Calculated properties

AlKCs2Cl6 in Fm-3m
functional: DFT-HSE06
calculated density: 2.934 g cm⁻³
mean NN distance: 2.698 angstrom
lattice parameter a: 10.72 angstrom
mean distance d_avg of the 6 nearest atoms from the Al site: 2.334 angstrom

NbGa in Cmcm, -1.5% biaxial strain in the (010) plane
functional: SevenNet-0 (machine-learned potential)
frequency of the lowest Γ-point optical mode (negative values denote imaginary frequencies): 55.26 cm-1

SiH in P-3m1
functional: r2SCAN+rVV10
incompressibility: 25 GPa

TiZr2Si2(211) slab in P4/mbm
functional: DFT-r2SCAN
specific surface energy: 1.98 J/m2

Os2BaB2 in I4/mmm
functional: DFT-r2SCAN
calculated density: 9.73 g cm⁻³
energy above the convex hull of competing phases: -17 meV/atom
cohesion energy: 6.40 eV atom⁻¹
Fermi-level density of states: 0.60 per eV per atom

Ge2SeS in R3m, free holes
functional: HSE06+SOC
thermopower at 600 K for a doping level of 1e+18 cm⁻³: 505 uV/K
thermopower at 600 K for a doping level of 1e+19 cm⁻³: 339 uV/K
thermopower at 600 K for a doping level of 1e+20 cm⁻³: 153 uV/K
thermopower at 600 K for a doping level of 1e+21 cm⁻³: 38 uV/K

SiH3Te in P-1
functional: r2SCAN+rVV10 shifted to the HSE06 gap
high-frequency dielectric constant: 32.3
index of refraction at 589 nm: 1.51
birefringence Δn at long wavelengths: 7.455
double refraction for 589 nm light: 2.138
energy at which direct absorption first reaches 1 per micrometre: 0.55 eV

Sr7ZrB6O18 in R-3, Cr_Zr
functional: DFT-HSE06
(0/+1) defect level above the top of the valence band: 0.12 eV
(0/+1) defect level below the bottom of the conduction band: 5.74 eV
(−1/0) defect level above the top of the valence band: 1.42 eV
(−1/0) defect level below the bottom of the conduction band: 4.45 eV
(−2/−1) defect level above the top of the valence band: 4.83 eV
(−2/−1) defect level below the bottom of the conduction band: 1.03 eV

NbTa3K4O12(10-14) slab in R-3m
functional: DFT-r2SCAN
E_vac − E_VBM: 4.66 eV

russellite WBi2O6, O_i, in the growth environment that most promotes this defect
functional: r2SCAN with HSE06 band edges
energy of defect formation with the Fermi level at the gap centre: 2.74 eV

C11b WSi2
functional: DFT-r2SCAN
ρ(300 K): 11.0 μΩ cm
experiment: resistivity = 12 μΩ cm (silicide on bulk Si)

Au3Rb5O2 in Pbam
functional: DFT-HSE06
calculated direct band gap: 1.99 eV
calculated fundamental gap including spin–orbit effects: 1.83 eV
calculated spin-orbit-corrected direct band-gap energy: 1.83 eV

F-43m AlP(110) on C2/c Nb2O5(100)
functional: r2SCAN+rVV10
ideal work of separation: 0.93 J/m2
minimum atom–atom distance between film and substrate: 1.71 angstrom
interface dipole Δ: -0.11 eV

zincblende GaN in F-43m
functional: DFT-r2SCAN
remark: signs depend on the cell's orientation
piezoelectric charge coefficient d14: 2.2 pC/N

InSc4SiN2 in P-6m2
functional: DFT-r2SCAN
incompressibility: 120 GPa

Al4Zn3CuCa2 in P-4m2
functional: DFT-r2SCAN
partial DOS of Ca 3d states at E_F per eV and Ca atom: 0.39
partial DOS of Cu 3d states at E_F per eV and Cu atom: 0.11
partial DOS of Zn 3d states at E_F per eV and Zn atom: 0.012
partial DOS of Al 3p states at E_F per eV and Al atom: 0.46